Simulation summary

VPt4Pd2 (C2/m), (110) surface, 3.5 Å film by optPBE-vdW => electronic DOS in a window of about ±0.2 eV centered on the Fermi energy 0.936 states/eV per atom
CaIrAl4Si2 (P4/mmm), +1.2% [100]/[001] shear strain by DFT-LDA => electronic DOS in a window of about ±0.2 eV centered on the Fermi energy 0.205 states/eV per atom
TiPt7 (I4/mmm), (001) plane strained biaxially by +0.5% by vdW-DF2 => electronic DOS in a window of about ±0.2 eV centered on the Fermi energy 0.933 states/eV per atom
TiRhPtCu (Pmmm), under 6 GPa by hybrid DFT (HSE06) => electronic DOS in a window of about ±0.2 eV centered on the Fermi energy 0.142 states/eV per atom
RhCo3O (Pm-3m) by DFT-LDA => electronic DOS in a window of about ±0.2 eV centered on the Fermi energy 1.298 states/eV per atom, spin polarization near the Fermi level -62.99 %, largest local magnetic moment (spin contribution) 1.503 μ_B
Mg5Zn (Amm2) by DFT (r2SCAN) => electronic DOS in a window of about ±0.2 eV centered on the Fermi energy 0.307 states/eV per atom
Sc2As (P4/nmm), (001) facet, 14.8-Å-thick slab by hybrid DFT (HSE06) => electronic DOS in a window of about ±0.2 eV centered on the Fermi energy 0.737 states/eV per atom
BaMgGa3 (I-4m2) by AM05 => electronic DOS in a window of about ±0.2 eV centered on the Fermi energy 0.351 states/eV per atom
ZrIrZnIn (F-43m), uniaxial strain ε = -1% along [110] by DFT (r2SCAN) => electronic DOS in a window of about ±0.2 eV centered on the Fermi energy 0.174 states/eV per atom, average Fermi velocity 2.650 10⁵ m/s, strain energy 0.116 meV per atom, σ (uniaxial, tension positive) -0.284 GPa
CoNiAg4 (P4/mmm), lattice fixed to that of CoNiCu4 by DFT (r2SCAN) => electronic DOS in a window of about ±0.2 eV centered on the Fermi energy 0.401 states/eV per atom, spin polarization near the Fermi level -24.66 %, largest local magnetic moment (spin contribution) 1.687 μ_B
La3SnN2 (I4/mmm) by SOGGA11 => electronic DOS in a window of about ±0.2 eV centered on the Fermi energy 0.623 states/eV per atom
BaCu2Al (R-3m) by DFT (PBEsol) => electronic DOS in a window of about ±0.2 eV centered on the Fermi energy 0.528 states/eV per atom, average Fermi velocity 5.532 10⁵ m/s
TaTi2S5Se (P3m1) by DFT-LDA => electronic DOS in a window of about ±0.2 eV centered on the Fermi energy 0.584 states/eV per atom
NbMoGe4 (C2/m), (100) facet, 12.5-Å-thick slab by DFT (r2SCAN) => electronic DOS in a window of about ±0.2 eV centered on the Fermi energy 0.516 states/eV per atom
TaRu2Ge, (100) thin film, roughly 8 angstroms thick, using the ordered phase's crystallographic axes by DFT-LDA => electronic DOS in a window of about ±0.2 eV centered on the Fermi energy 0.876 states/eV per atom
Ti2Ni (I4/mcm) by r2SCAN+SOC => electronic DOS in a window of about ±0.2 eV centered on the Fermi energy 1.350 states/eV per atom